Calculated properties

Formula & Space group & Case & Theory & Remark & Result \\
\hline
Mn$_4$MgS$_8$ & F$\bar{4}$3m, #216 & - & r²SCAN & - & magnesium electric field gradient (V$_{zz}$) 0.00 ×10²¹ V/m²; manganese electric field gradient (V$_{zz}$) -0.60 ×10²¹ V/m²; asymmetry parameter of the electric field gradient at Mn 0.00; magnitude of C$_Q$(Mn) 4.77 MHz; highest ν$_{NQR}$(Mn) 1.43 MHz \\
CsZn4BiAs2 & P4/mmm & -1% uniaxial strain along [001] & HISS & - & average volume per atom 25.3 Å^3/atom \\
Pt$_6$CrV & P4/mmm, #123 & - & r2SCAN+SOC & - & net spin moment 0.53 μB/atom \\
Sc2AsSb & R-3m & - & RPA@r2SCAN & - & energy relative to the P4/mmm ordering -51.63 meV/atom \\
ZrInAgS$_4$ & Imma, #74 & - & r²SCAN & - & Ag a-axis RMS displacement at 298 K 0.140 angstrom; rms displacement u$_{rms}$ of Ag along [010] at T = 298 K 0.138 angstrom; √⟨u_c²⟩ of Ag at 298 K 0.132 angstrom; In a-axis RMS displacement at 298 K 0.118 angstrom; rms displacement u$_{rms}$ of In along [010] at T = 298 K 0.102 angstrom; √⟨u_c²⟩ of In at 298 K 0.152 angstrom \\
Fr2MoAgI6 & Fm-3m & - & HSE & - & computed bandgap energy 1.59 eV \\
ZnMgCd$_6$S$_8$ & Pm, #6 & - & GGA-PBEsol & - & ρ 4.452 g/cm3; mean NN distance 2.461 angstrom; unit cell dimension a 7.046 angstrom; unit-cell parameter b 4.062 angstrom; cell length c 13.50 angstrom; conventional unit-cell parameter β 99.98 deg \\
Pt(111) on Pb-ended PbTiO3(100) (tetragonal perovskite structure) & - & - & r2SCAN+rVV10 & this method failed a lab check: a work of adhesion's change between two substrates & work of separation 0.96 J m⁻²; work of adhesion (capped at twice the metal surface energy) 0.96 J m⁻²; equilibrium contact angle 123 deg \\